formula & space group & case & theory & remark & result & experiment \\
\hline
ZnCu$_2$In$_2$S$_5$ (zinc copper indium sulfide) & P1 & - & DFT-PBEsol & - & formation energy per atom -0.55 eV per atom & - \\
Ca$_4$Au$_3$Ge (calcium gold germanide) & Pmm2 & - & DFT (r2SCAN) & - & main component V$_{zz}$ of the EFG tensor at Ge 5.95 ×10²¹ V/m²; EFG asymmetry (Ge) 0.16; magnitude of C$_Q$(Ge) 28.2 MHz; frequency of the uppermost Ge NQR line 4.69 MHz & - \\
HgSc₂Se₂Te₂ & #5 & -1.5% (001) biaxial strain & DFT (r2SCAN) & - & cell length a 8.548 Å; unit cell dimension b 12.03 Å; unit-cell edge length c 6.109 Å; ρ 5.035 g/cm3; average nearest-neighbor distance 2.653 Å; distance from tellurium to the closest atom in its first coordination shell 2.789 Å & - \\
AsSeI & P21/c & holes & r²SCAN+SOC & - & thermopower at 300 K for a doping level of 1e+18 cm⁻³ 670 μV/K; thermopower at 300 K for a doping level of 1e+19 cm⁻³ 471 μV/K; thermopower at 300 K for a doping level of 1e+20 cm⁻³ 272 μV/K; thermopower at 300 K for a doping level of 1e+21 cm⁻³ 73 μV/K & - \\
Ca3MgSi2O8 & C2/c & - & r²SCAN shifted to the HSE06 gap & - & n (λ = 589 nm, E at 16° to a) 1.72; refractive index along the b axis at 589 nm 1.72; refractive index n for 589 nm light polarised at 18° to the c axis 1.74 & Ca3MgSi2O8 (merwinite, P21/c): refractive index 1.711 (at 589 nm) \\
MgMnO$_2$ (magnesium manganese oxide) & R$\bar{3}$m & at a temperature of 600 K & r²SCAN+U & - & percentage ratio of third-order to harmonic forces under classical thermal sampling 21; percentage contribution of four-phonon processes to the scattering of heat-carrying phonons 16; coherence contribution to lattice thermal conductivity in percent 8 & - \\
ZrTe & P63mc & - & DFT (r2SCAN) & - & ρ 6.312 g/cm3; average nearest-neighbor distance 2.858 Å; cell length a 3.748 Å; unit-cell edge length c 9.466 Å; shortest interatomic distance involving Zr 2.858 Å & - \\
intermetallic TiTa$_3$Fe$_8$ & R3m & - & DFT (r2SCAN) & - & fractional change in magnetic moment per fractional change in volume 1.32; hydrostatic bulk modulus 182 GPa & - \\
Al$_5$PAs$_2$Sb$_2$ & I$\bar{4}$m2 & - & WC & - & m$_e$* 0.18 m_0 & - \\
VWO4 & Pna21 & - & r²SCAN+U & - & electron effective mass along the c axis 1.3 m_0; effective electron mass in the a direction 1.4 m_0; electron m* (∥ b) 7.2 m_0 & - \\
monoclinic HfO$_2$ & P2$_1$/c & Si$_{\mathrm{Hf}}$-Mg$_{\mathrm{Hf}}$ & hybrid DFT (HSE06) & some electrons of Mg_Hf–Si_Hf(-4) may be the host's own; Mg_Hf–Si_Hf(-4) may not be converged; some electrons of Si_Hf(-2) may be the host's own & binding energy E$_b$ (> 0 is attractive) for (Mg$_{\mathrm{Hf}}$–Si$_{\mathrm{Hf}}$)[4−] from Mg$_{\mathrm{Hf}}$[2−] + Si$_{\mathrm{Hf}}$[2−] -0.33 eV & - \\
ZnSe (zinc selenide) & P6$_3$mc & - & DFT-PBEsol & - & calculated minimum vertical band gap 1.246 eV & ZnSe (F-43m): band gap 2.8 eV (bulk) \\